| compound | space group | method | result |
|---|---|---|---|
| NaTlTiO$_{3}$ | No. 15 | r2SCAN meta-GGA | m*$_{DOS}$ (electrons) 0.74 mₑ; N$_{c}$ at 300 K 1.6e+19 cm^-3; ΔE to next CB 0.35 eV; hole mass 1.1 mₑ; valence band DOS mass 3.2 mₑ; valence-band effective DOS at 300 K 1.4e+20 cm^-3 |
| Sr$_{3}$MnSi$_{2}$O$_{8}$ | No. 164 | r2SCAN+U | m*$_{DOS}$ (electrons) 0.44 mₑ; N$_{c}$ at 300 K 7.4e+18 cm^-3; energy of the next same-spin conduction band above the lowest conduction band 0.67 eV; hole mass 5.2 mₑ; valence band DOS mass 9.9 mₑ; valence-band effective DOS at 300 K 7.8e+20 cm^-3 |
| ErYCu2O4 | P-3m1 | r2SCAN meta-GGA | m*$_{DOS}$ (electrons) 2.1 mₑ; N$_{c}$ at 300 K 7.7e+19 cm^-3; ΔE to next CB 0.48 eV; hole mass 3.5 mₑ; valence band DOS mass 13 mₑ; valence-band effective DOS at 300 K 1.2e+21 cm^-3 |
| SrSnSe$_{2}$ | No. 11 | r2SCAN+rVV10 | m*$_{DOS}$ (electrons) 0.84 mₑ; N$_{c}$ at 300 K 1.9e+19 cm^-3; ΔE to next CB 0.06 eV; hole mass 0.23 mₑ; valence band DOS mass 0.58 mₑ; valence-band effective DOS at 300 K 1.1e+19 cm^-3 |
| SiAsSe$_{3}$ | No. 148 | r2SCAN+rVV10 | m*$_{DOS}$ (electrons) 1.8 mₑ; N$_{c}$ at 300 K 6.2e+19 cm^-3; ΔE to next CB 0.26 eV; hole mass 0.70 mₑ; valence band DOS mass 1.7 mₑ; valence-band effective DOS at 300 K 5.4e+19 cm^-3 |
| CsPaSe$_{3}$ | No. 221 | r2SCAN+rVV10 | m*$_{DOS}$ (electrons) 13 mₑ; N$_{c}$ at 300 K 1.2e+21 cm^-3; ΔE to next CB 0.00 eV; hole mass 0.51 mₑ; valence band DOS mass 2.5 mₑ; valence-band effective DOS at 300 K 1e+20 cm^-3 |
| BaTmAuTe3 | Cmcm | r2SCAN+rVV10 | m*$_{DOS}$ (electrons) 0.95 mₑ; N$_{c}$ at 300 K 2.3e+19 cm^-3; ΔE to next CB 0.11 eV; hole mass 0.37 mₑ; valence band DOS mass 0.45 mₑ; valence-band effective DOS at 300 K 7.6e+18 cm^-3 |
| CsCm2Ti2NbO10 | Cm | r2SCAN meta-GGA | m*$_{DOS}$ (electrons) 1.1 mₑ; N$_{c}$ at 300 K 3e+19 cm^-3; energy of the next same-spin conduction band above the lowest conduction band 0.62 eV; hole mass 4.0 mₑ; valence band DOS mass 6.2 mₑ; valence-band effective DOS at 300 K 3.9e+20 cm^-3 |
| C$_{9}$H$_{20}$N$_{2}$O$_{4}$ | No. 4 | r2SCAN+rVV10 | m*$_{DOS}$ (electrons) 4.1 mₑ; N$_{c}$ at 300 K 2.1e+20 cm^-3; ΔE to next CB 0.04 eV; hole mass 11 mₑ; valence band DOS mass 13 mₑ; valence-band effective DOS at 300 K 1.1e+21 cm^-3 |
| RbNa$_{2}$NiO$_{2}$ | No. 139 | r2SCAN meta-GGA | m*$_{DOS}$ (electrons) 18 mₑ; N$_{c}$ at 300 K 1.9e+21 cm^-3; energy of the next same-spin conduction band above the lowest conduction band 0.75 eV; hole mass 9.3 mₑ; valence band DOS mass 7.8 mₑ; valence-band effective DOS at 300 K 5.5e+20 cm^-3 |
| NaAc2WO6 | R-3 | r2SCAN+U | m*$_{DOS}$ (electrons) 4.0 mₑ; N$_{c}$ at 300 K 2e+20 cm^-3; energy of the next same-spin conduction band above the lowest conduction band 0.17 eV; exchange splitting between the conduction band minima of the two spin channels 0.37 eV; hole mass 12 mₑ; valence band DOS mass 12 mₑ |
| SrAlB3O7 | Cmme | r2SCAN meta-GGA | m*$_{DOS}$ (electrons) 0.80 mₑ; N$_{c}$ at 300 K 1.8e+19 cm^-3; ΔE to next CB 0.53 eV; hole mass 1.9 mₑ; valence band DOS mass 3.0 mₑ; valence-band effective DOS at 300 K 1.3e+20 cm^-3 |
| TlCaNdCl6 | P-31c | r2SCAN+rVV10 | m*$_{DOS}$ (electrons) 5.9 mₑ; N$_{c}$ at 300 K 3.6e+20 cm^-3; ΔE to next CB 0.00 eV; hole mass 1.0 mₑ; valence band DOS mass 0.95 mₑ; valence-band effective DOS at 300 K 2.3e+19 cm^-3 |
| LiGe$_{2}$MoO$_{6}$ | No. 15 | r2SCAN+U | m*$_{DOS}$ (electrons) 0.47 mₑ; N$_{c}$ at 300 K 8.1e+18 cm^-3; energy of the next same-spin conduction band above the lowest conduction band 1.32 eV; hole mass 48 mₑ; valence band DOS mass 28 mₑ; valence-band effective DOS at 300 K 3.7e+21 cm^-3 |
| Ag$_{2}$SnSe$_{3}$ | No. 36 | r2SCAN+rVV10 | m*$_{DOS}$ (electrons) 0.050 mₑ; N$_{c}$ at 300 K 2.8e+17 cm^-3; ΔE to next CB 1.05 eV; hole mass 1.2 mₑ; valence band DOS mass 2.8 mₑ; valence-band effective DOS at 300 K 1.2e+20 cm^-3 |
| LiMn2(P2O7)2 | P1 | r2SCAN+U | m*$_{DOS}$ (electrons) 2.8 mₑ; N$_{c}$ at 300 K 1.2e+20 cm^-3; energy of the next same-spin conduction band above the lowest conduction band 0.44 eV; exchange splitting between the conduction band minima of the two spin channels 1.67 eV; hole mass 4.3 mₑ; valence band DOS mass 3.4 mₑ |
| Sr2GeAsN | P21/m | r2SCAN meta-GGA | m*$_{DOS}$ (electrons) 0.42 mₑ; N$_{c}$ at 300 K 6.9e+18 cm^-3; ΔE to next CB 0.76 eV; hole mass 0.61 mₑ; valence band DOS mass 1.5 mₑ; valence-band effective DOS at 300 K 4.5e+19 cm^-3 |
| RbLuSe$_{2}$ | No. 166 | r2SCAN+rVV10 | m*$_{DOS}$ (electrons) 1.3 mₑ; N$_{c}$ at 300 K 3.6e+19 cm^-3; ΔE to next CB 2.23 eV; hole mass 0.66 mₑ; valence band DOS mass 1.4 mₑ; valence-band effective DOS at 300 K 4.1e+19 cm^-3 |
| C$_{18}$H$_{48}$Si$_{4}$Sn | No. 146 | r2SCAN+rVV10 | m*$_{DOS}$ (electrons) 0.96 mₑ; N$_{c}$ at 300 K 2.3e+19 cm^-3; ΔE to next CB 0.55 eV; hole mass 28 mₑ; valence band DOS mass 14 mₑ; valence-band effective DOS at 300 K 1.3e+21 cm^-3 |
| Er$_{2}$(CO$_{3}$)$_{3}$ | No. 199 | r2SCAN meta-GGA | m*$_{DOS}$ (electrons) 11 mₑ; N$_{c}$ at 300 K 8.8e+20 cm^-3; ΔE to next CB 0.00 eV |
| Ba$_{2}$LuCu$_{3}$O$_{6}$ | No. 123 | r2SCAN meta-GGA | m*$_{DOS}$ (electrons) 2.4 mₑ; N$_{c}$ at 300 K 9.3e+19 cm^-3; energy of the next same-spin conduction band above the lowest conduction band 0.00 eV; hole mass 3.1 mₑ; valence band DOS mass 9.1 mₑ; valence-band effective DOS at 300 K 6.9e+20 cm^-3 |
| La$_{6}$PuO$_{12}$ | No. 148 | r2SCAN meta-GGA | m*$_{DOS}$ (electrons) 16 mₑ; N$_{c}$ at 300 K 1.7e+21 cm^-3; energy of the next same-spin conduction band above the lowest conduction band 0.01 eV; exchange splitting between the conduction band minima of the two spin channels 0.60 eV; hole mass 30 mₑ; valence band DOS mass 9.4 mₑ |
| CaU$_{2}$O$_{7}$ | No. 166 | r2SCAN meta-GGA | m*$_{DOS}$ (electrons) 14 mₑ; N$_{c}$ at 300 K 1.3e+21 cm^-3; ΔE to next CB 0.00 eV; hole mass 2.5 mₑ; valence band DOS mass 9.7 mₑ; valence-band effective DOS at 300 K 7.6e+20 cm^-3 |
| Rb$_{5}$CuCl$_{6}$ | No. 12 | r2SCAN+rVV10 | m*$_{DOS}$ (electrons) 0.48 mₑ; N$_{c}$ at 300 K 8.4e+18 cm^-3; ΔE to next CB 2.19 eV; valence band DOS mass 25 mₑ; valence-band effective DOS at 300 K 3.2e+21 cm^-3; valence-band separation E$_{v1}$ − E$_{v2}$ 0.20 eV |
| SrMoON$_{2}$ | No. 26 | r2SCAN meta-GGA | m*$_{DOS}$ (electrons) 1.3 mₑ; N$_{c}$ at 300 K 3.6e+19 cm^-3; ΔE to next CB 0.74 eV; hole mass 1.3 mₑ; valence band DOS mass 3.4 mₑ; valence-band effective DOS at 300 K 1.6e+20 cm^-3 |
| RbGaBiH | No. 156 | r2SCAN+rVV10 | m*$_{DOS}$ (electrons) 0.037 mₑ; N$_{c}$ at 300 K 1.8e+17 cm^-3; ΔE to next CB 3.07 eV; hole mass 0.36 mₑ; valence band DOS mass 1.0 mₑ; valence-band effective DOS at 300 K 2.6e+19 cm^-3 |
| Ra$_{3}$Y$_{2}$MoO$_{9}$ | No. 164 | r2SCAN meta-GGA | m*$_{DOS}$ (electrons) 3.5 mₑ; N$_{c}$ at 300 K 1.7e+20 cm^-3; ΔE to next CB 0.12 eV; hole mass 3.4 mₑ; valence band DOS mass 6.7 mₑ; valence-band effective DOS at 300 K 4.4e+20 cm^-3 |
| SrAlH$_{5}$ | No. 57 | r2SCAN meta-GGA | m*$_{DOS}$ (electrons) 0.84 mₑ; N$_{c}$ at 300 K 1.9e+19 cm^-3; ΔE to next CB 0.52 eV; hole mass 0.65 mₑ; valence band DOS mass 0.68 mₑ; valence-band effective DOS at 300 K 1.4e+19 cm^-3 |
| Sr$_{2}$CdAs$_{2}$ | No. 36 | r2SCAN+rVV10 | m*$_{DOS}$ (electrons) 0.14 mₑ; N$_{c}$ at 300 K 1.3e+18 cm^-3; ΔE to next CB 0.81 eV; hole mass 0.46 mₑ; valence band DOS mass 0.56 mₑ; valence-band effective DOS at 300 K 1.1e+19 cm^-3 |
| Cs$_{2}$TiF$_{5}$ | No. 47 | r2SCAN+U | m*$_{DOS}$ (electrons) 18 mₑ; N$_{c}$ at 300 K 2e+21 cm^-3; energy of the next same-spin conduction band above the lowest conduction band 0.14 eV; valence band DOS mass 29 mₑ; valence-band effective DOS at 300 K 4e+21 cm^-3 |
| Ag$_{2}$MnSiSe$_{4}$ | No. 121 | r2SCAN+rVV10 | m*$_{DOS}$ (electrons) 0.24 mₑ; N$_{c}$ at 300 K 2.9e+18 cm^-3; energy of the next same-spin conduction band above the lowest conduction band 0.88 eV; hole mass 1.5 mₑ; valence band DOS mass 3.8 mₑ; valence-band effective DOS at 300 K 1.9e+20 cm^-3 |
| KBe3NiF9 | P-6c2 | r2SCAN+U | m*$_{DOS}$ (electrons) 48 mₑ; N$_{c}$ at 300 K 8.5e+21 cm^-3; energy of the next same-spin conduction band above the lowest conduction band 0.00 eV; separation of the two highest valence bands in the VBM spin channel 0.00 eV |